rhombohedral ordered Ba₀.₅Ca₀.₅S [No. 166] / hybrid DFT (HSE06) / calculated minimum direct band gap: 3.52 eV / calculated band gap with SOC: 3.01 eV
RbK2TeF [P4/mmm] / r²SCAN+rVV10 / calculated minimum direct band gap: 2.91 eV / calculated band gap with SOC: 2.69 eV
monoclinic Sr₂YPaAs₄ [No. 10] / hybrid DFT (HSE06) / calculated minimum direct band gap: 0.75 eV / calculated band gap with SOC: 0.67 eV / calculated minimum direct band gap with spin-orbit coupling: 0.67 eV
monoclinic DyPaSe₄ [No. 12] / r²SCAN+rVV10 (remark: 4f levels left out) / calculated minimum direct band gap: 1.16 eV / calculated band gap with SOC: 0.93 eV / calculated minimum direct band gap with spin-orbit coupling: 0.98 eV
TiMoF6 [C2/m] / r²SCAN+U / calculated minimum direct band gap: 1.88 eV
alpha-hexacelsian (BaAl₂Si₂O₈) / hybrid DFT (HSE06) / calculated minimum direct band gap: 6.92 eV
rhombohedral Ba₃Dy₄O₉ [No. 155] / r²SCAN0 (remark: 4f levels left out) / calculated minimum direct band gap: 5.75 eV
orthorhombic Pd₂S₃ [No. 59] / r²SCAN+rVV10 / calculated minimum direct band gap: 0.57 eV